Calculated properties

When RbAsTe$_{2}$ (P4/mbm) is calculated with PET-MAD-S 1.6 (machine-learned potential), the cell volume V is 294.0 Å³ and the number of atoms in the cell is 8. We ran DFT-LDA on CsK$_{2}$P (Fm$\bar{3}$m) and found that its cell volume V is 489.1 Å³ and its number of atoms in the cell is 16.